Simulation summary

trigonal AcFePuO$_{6}$ (space group P312, trigonal) | r²SCAN+U | quadrupole coupling size (O): 2.10 MHz | highest NQR line (O): 0.564 MHz
tetragonal PdCr(NH$_{3}$)$_{4}$O$_{4}$ (space group I4$_{1}$/amd, tetragonal) | r²SCAN+rVV10 | quadrupole coupling size (O): 1.93 MHz | highest NQR line (O): 0.579 MHz | field gradient Vzz (N): -2.73 ×10²¹ V/m² | field gradient's asymmetry (N): 0.12 | quadrupole coupling size (N): 1.35 MHz | highest NQR line (N): 1.05 MHz
hexagonal Ti$_{4}$CuGaN$_{2}$ (space group P$\bar{6}$m2, hexagonal) | DFT (r2SCAN) | quadrupole coupling size (Ga): 59.7 MHz | highest NQR line (Ga): 29.8 MHz | field gradient Vzz (N): 0.00 ×10²¹ V/m²
cubic La$_{12}$Ni$_{6}$In (space group Im$\bar{3}$, cubic) | DFT (r2SCAN) | quadrupole coupling size (Ni): 27.1 MHz | highest NQR line (Ni): 14.2 MHz | field gradient Vzz (In): 0.00 ×10²¹ V/m²